DFT results

* ZrCuKSe₃ (Cmcm), Cu antisite on the K site (Cu_K), at the chemical potential limit most favorable to the defect: r²SCAN with HSE06 band edges formation energy with Fermi level at valence band top (charge 0) 0.51 eV
* Zn3WN4 (Pmn21), interstitial W: r²SCAN with HSE06 band edges unpaired electrons (charge +6) 0.00, unpaired electrons (charge +5) 1, unpaired electrons (charge +4) 0.00, unpaired electrons (charge +3) 1, unpaired electrons (charge +1) 1, unpaired electrons (charge 0) 0.00
* Au₃PdSr₂Sb₄ (P4̄m2): r²SCAN+rVV10 field gradient Vzz (Sr) -0.92 ×10²¹ V/m², field gradient's asymmetry (Sr) 0.95, quadrupole coupling size (Sr) 6.75 MHz, highest NQR line (Sr) 1.04 MHz, field gradient Vzz (Pd) -0.89 ×10²¹ V/m², field gradient's asymmetry (Pd) 0.00
* SrO(100) (Fm3̄m)/Sr₃BiN(100) (Pm3̄m): r²SCAN+rVV10 with HSE06 band edges valence offset (film less substrate) -3.27 eV, conduction offset (film less substrate) 0.784 eV